First-principles data

Compound	Space group	System	Theory	Result
Y2Ni3RuSi4	P-4m2	99Ru Mössbauer spectrum	r²SCAN	Ru isomer shift δ (vs. Ru metal) -0.20 mm/s; Ru quadrupole coupling constant -0.07 mm/s; EFG tensor eigenvalue Vzz for Ru -0.88 ×10²¹ V/m²; ruthenium electric field gradient (EFG) asymmetry parameter 0.00
YRuSn2	Cmcm	99Ru Mössbauer spectrum	r²SCAN	Ru isomer shift δ (vs. Ru metal) -0.49 mm/s; Ru quadrupole coupling constant 0.46 mm/s; EFG tensor eigenvalue Vzz for Ru 5.88 ×10²¹ V/m²; ruthenium electric field gradient (EFG) asymmetry parameter 0.22
MgRuBi	P4/nmm	Ru-99 Mossbauer data	r²SCAN	Ru isomer shift δ (vs. Ru metal) -0.68 mm/s; Ru quadrupole coupling constant 0.09 mm/s; EFG tensor eigenvalue Vzz for Ru 1.21 ×10²¹ V/m²; ruthenium electric field gradient (EFG) asymmetry parameter 0.00
Sc3Ru	Pnma	Ru-99 Mossbauer data	r²SCAN	Ru isomer shift δ (vs. Ru metal) 0.37 mm/s; Ru quadrupole coupling constant 0.58 mm/s; EFG tensor eigenvalue Vzz for Ru 7.50 ×10²¹ V/m²; ruthenium electric field gradient (EFG) asymmetry parameter 0.36
RuP3O9	P21/c	Ru-99 Mossbauer data	r²SCAN	Ru isomer shift δ (vs. Ru metal) -0.69 mm/s; Ru quadrupole coupling constant -1.57 mm/s; EFG tensor eigenvalue Vzz for Ru -20.3 ×10²¹ V/m²; ruthenium electric field gradient (EFG) asymmetry parameter 0.12
NbRuRhPt	Pmmm	Ru-99 Mossbauer data	r²SCAN	Ru isomer shift δ (vs. Ru metal) -0.15 mm/s; Ru quadrupole coupling constant -0.27 mm/s; EFG tensor eigenvalue Vzz for Ru -3.50 ×10²¹ V/m²; ruthenium electric field gradient (EFG) asymmetry parameter 0.03
NaRuF6	R-3	Ru-99 Mossbauer data	r²SCAN	Ru isomer shift δ (vs. Ru metal) 0.08 mm/s; Ru quadrupole coupling constant -0.03 mm/s; EFG tensor eigenvalue Vzz for Ru -0.45 ×10²¹ V/m²; ruthenium electric field gradient (EFG) asymmetry parameter 0.03
RuIr2Ga4	I4/mmm	Ru-99 Mossbauer data	r²SCAN	Ru isomer shift δ (vs. Ru metal) -0.62 mm/s; Ru quadrupole coupling constant -0.28 mm/s; EFG tensor eigenvalue Vzz for Ru -3.62 ×10²¹ V/m²; ruthenium electric field gradient (EFG) asymmetry parameter 0.00
pyrochlore Hg2Ru2O7	-	Ru-99 Mossbauer data	r²SCAN	Ru isomer shift δ (vs. Ru metal) 0.03 mm/s; Ru quadrupole coupling constant -0.08 mm/s; EFG tensor eigenvalue Vzz for Ru -1.02 ×10²¹ V/m²; ruthenium electric field gradient (EFG) asymmetry parameter 0.31
RuBr3 (ruthenium(III) bromide)	P63/mcm	Ru-99 Mossbauer data	r²SCAN+rVV10	Ru isomer shift δ (vs. Ru metal) -0.68 mm/s; Ru quadrupole coupling constant 0.70 mm/s; EFG tensor eigenvalue Vzz for Ru 8.97 ×10²¹ V/m²; ruthenium electric field gradient (EFG) asymmetry parameter 0.00
NbMnRu2	Fm-3m	Ru-99 Mossbauer data	r²SCAN	Ru isomer shift δ (vs. Ru metal) -0.10 mm/s; Ru quadrupole coupling constant 0.12 mm/s; EFG tensor eigenvalue Vzz for Ru 1.52 ×10²¹ V/m²; ruthenium electric field gradient (EFG) asymmetry parameter 0.00
TiCoRuSi	F-43m	99Ru Mössbauer spectrum	r²SCAN	Ru isomer shift δ (vs. Ru metal) -0.18 mm/s; Ru quadrupole coupling constant -0.03 mm/s; EFG tensor eigenvalue Vzz for Ru -0.40 ×10²¹ V/m²; ruthenium electric field gradient (EFG) asymmetry parameter 0.00
TiRuAs	P-62m	Ru-99 Mossbauer data	r²SCAN	Ru isomer shift δ (vs. Ru metal) -0.44 mm/s; Ru quadrupole coupling constant -0.24 mm/s; EFG tensor eigenvalue Vzz for Ru -3.06 ×10²¹ V/m²; ruthenium electric field gradient (EFG) asymmetry parameter 0.76
BaY3Ru	Pmma	99Ru Mössbauer spectrum	r²SCAN	Ru isomer shift δ (vs. Ru metal) 0.16 mm/s
MoRuP	P-62m	99Ru Mössbauer spectrum	r²SCAN	Ru isomer shift δ (vs. Ru metal) -0.30 mm/s
RuPd3Pt4	I4/mmm	Ru-99 Mossbauer data	r²SCAN	Ru isomer shift δ (vs. Ru metal) -0.33 mm/s; Ru quadrupole coupling constant 0.08 mm/s; EFG tensor eigenvalue Vzz for Ru 1.01 ×10²¹ V/m²; ruthenium electric field gradient (EFG) asymmetry parameter 0.61
LaRuAs2	I4/mmm	Ru-99 Mossbauer data	r²SCAN	Ru isomer shift δ (vs. Ru metal) -0.52 mm/s; Ru quadrupole coupling constant 0.26 mm/s; EFG tensor eigenvalue Vzz for Ru 3.42 ×10²¹ V/m²; ruthenium electric field gradient (EFG) asymmetry parameter 0.00
CaRuO3 (calcium ruthenium trioxide)	P6322	Ru-99 Mossbauer data	r²SCAN	Ru isomer shift δ (vs. Ru metal) -0.25 mm/s; Ru quadrupole coupling constant 0.23 mm/s; EFG tensor eigenvalue Vzz for Ru 2.92 ×10²¹ V/m²; ruthenium electric field gradient (EFG) asymmetry parameter 0.08
Sr4CoRuO8	Cmmm	99Ru Mössbauer spectrum	r²SCAN	Ru isomer shift δ (vs. Ru metal) 0.05 mm/s; Ru quadrupole coupling constant 0.27 mm/s; EFG tensor eigenvalue Vzz for Ru 3.46 ×10²¹ V/m²; ruthenium electric field gradient (EFG) asymmetry parameter 0.02
SrMnRuAs2	I-4m2	99Ru Mössbauer spectrum	r²SCAN	Ru isomer shift δ (vs. Ru metal) -0.50 mm/s; Ru quadrupole coupling constant 0.19 mm/s; EFG tensor eigenvalue Vzz for Ru 2.51 ×10²¹ V/m²; ruthenium electric field gradient (EFG) asymmetry parameter 0.20
RuRh6Pt5	Immm	99Ru Mössbauer spectrum	r²SCAN	Ru isomer shift δ (vs. Ru metal) -0.16 mm/s; Ru quadrupole coupling constant 0.02 mm/s
La4Ru2Rh	Fdd2	Ru-99 Mossbauer data	r²SCAN	Ru isomer shift δ (vs. Ru metal) 0.01 mm/s; Ru quadrupole coupling constant -0.65 mm/s; EFG tensor eigenvalue Vzz for Ru -8.41 ×10²¹ V/m²; ruthenium electric field gradient (EFG) asymmetry parameter 0.45
Ru2Rh4Pd	R-3m	Ru-99 Mossbauer data	r²SCAN	Ru isomer shift δ (vs. Ru metal) 0.00 mm/s; Ru quadrupole coupling constant 0.12 mm/s; EFG tensor eigenvalue Vzz for Ru 1.55 ×10²¹ V/m²; ruthenium electric field gradient (EFG) asymmetry parameter 0.00
Nb2RuGa3	P63/mmc	99Ru Mössbauer spectrum	r²SCAN	Ru isomer shift δ (vs. Ru metal) -0.28 mm/s; Ru quadrupole coupling constant -0.03 mm/s; EFG tensor eigenvalue Vzz for Ru -0.42 ×10²¹ V/m²; ruthenium electric field gradient (EFG) asymmetry parameter 0.00
V3MoRu2	P4/mmm	Ru-99 Mossbauer data	r²SCAN	Ru isomer shift δ (vs. Ru metal) 0.06 mm/s; Ru quadrupole coupling constant -0.22 mm/s; EFG tensor eigenvalue Vzz for Ru -2.86 ×10²¹ V/m²; ruthenium electric field gradient (EFG) asymmetry parameter 0.00
YMnRuC2	I-4m2	99Ru Mössbauer spectrum	r²SCAN	Ru isomer shift δ (vs. Ru metal) -0.10 mm/s; Ru quadrupole coupling constant 0.40 mm/s; EFG tensor eigenvalue Vzz for Ru 5.20 ×10²¹ V/m²; ruthenium electric field gradient (EFG) asymmetry parameter 0.00